Simulation summary

At the r2SCAN+rVV10 level, Al(001) on TiO2(110) (rutile structure) shows an interface distance d$_{int}$ of 1.39 Å.
According to r2SCAN+rVV10, TiAl(101) on BaF2(111) (fluorite structure) has an interface distance d$_{int}$ of 1.99 Å.
At the r2SCAN+rVV10 level, Pt(001) on ZnTiO3(0001) (ilmenite structure) shows an interface distance d$_{int}$ of 1.92 Å.
According to r2SCAN+rVV10, a film of Sr(111) on KCl(001) (rock salt type) has an interface distance d$_{int}$ of 3.43 Å.
At the r2SCAN+rVV10 level, a film of Pb(111) on Ti-terminated PbTiO$_3$(100) (tetragonal perovskite type) shows an interface distance d$_{int}$ of 2.77 Å.
According to r2SCAN+rVV10, a film of Pb(111) on CaCO$_3$(10$\bar{1}$4) (calcite type) has an interface distance d$_{int}$ of 2.89 Å.
At the r2SCAN+rVV10 level, a film of In(101) on LaScO$_3$(010) (orthorhombic perovskite type) shows an interface distance d$_{int}$ of 1.87 Å.
At the r2SCAN+rVV10 level, a film of Au(111) on Si$_3$N$_4$(10$\bar{1}$0) (β-silicon nitride structure) shows an interface distance d$_{int}$ of 2.09 Å.
At the r2SCAN+rVV10 level, a film of Pt(111) on CaO(001) (rock salt type) shows an interface distance d$_{int}$ of 2.52 Å.
According to r2SCAN+rVV10, a film of NiAl(110) on BaO(001) (rock salt type) has an interface distance d$_{int}$ of 2.52 Å.
At the r2SCAN+rVV10 level, Au(001) on Zr-ended SrZrO3(101) (orthorhombic perovskite structure) shows an interface distance d$_{int}$ of 2.29 Å.
At the r2SCAN+rVV10 level, a film of Ni(111) on Ti-terminated TiB$_2$(0001) (aluminium diboride type) shows an interface distance d$_{int}$ of 2.08 Å.